## AlInO3 (R3c), -4.5% uniaxial strain along [11-20], other dimensions held
HSE06@PBE results
calculated minimum direct energy gap: 4.481 eV

## beta-ZnB₄O₇
r2SCAN+rVV10 results
ΔE_f: -2.47 eV atom⁻¹

## alpha-Sn (Fd-3m), +3% biaxial strain in the (001) plane
PET-OMAD-S (machine-learned potential) results
strain energy E_s: 9.491 meV/atom
mean in-plane normal stress in the tension-positive convention: 1.275 GPa

## ferroelectric LiTaO3 (R3c)
r2SCAN+rVV10 results
ρ: 7.53 g/cc
decomposition energy (negative if stable): -38 meV/atom
energy of cohesion: 6.68 eV atom⁻¹
measured: density 7450 kg/m³ (single crystal, trigonal 3m)

## dolomite-type SrMg(CO₃)₂
r²SCAN results
G: 38 GPa
E-modulus: 100 GPa

## La₂Os (#58)
GGA-PBE results
calculated energy band gap: 0.00 eV

## LiAgBi2Se4 (P-3m1)
r2SCAN+rVV10 results
ΔE_f: -0.55 eV atom⁻¹

## B2AsSb (P-4m2)
PBE+D3(BJ) results
volume per atom: 15.7 Å^3/atom